Simulation summary

Ba2NCl [R-3m], temperature: 300 by self-consistent phonons (a learned potential corrected by PBEsol, on DFT's structure as the potential relaxed it when warm) -> vibrational entropy at 300 K by SCPH in a potential corrected to PBEsol 158.8 J/(mol K), temperature from which it is stable by SCPH in a potential corrected to PBEsol 0.0 K
Al2Zn2La [I4/mmm], temperature: 300 by self-consistent phonons (a learned potential corrected by PBEsol, on DFT's structure as the potential relaxed it when warm) -> vibrational entropy at 300 K by SCPH in a potential corrected to PBEsol 163.0 J/(mol K), temperature from which it is stable by SCPH in a potential corrected to PBEsol 0.0 K